Mn2Zr3Se8 (C2/m, no. 12)
functional: r²SCAN+rVV10
bulk modulus: 44 GPa

ordered CaMg1.5Zn0.5 (P6_3/mmc, no. 194)
functional: r2SCAN
bulk modulus: 35 GPa